r2SCAN+rVV10 predicts that Zr5MnRh4 [P4/mmm] has a calculated bandgap energy of 0.00 eV. GW (G₀W₀@r2SCAN) predicts that Sr3In2O6 [I4/mmm] has a calculated bandgap energy of 2.82 eV.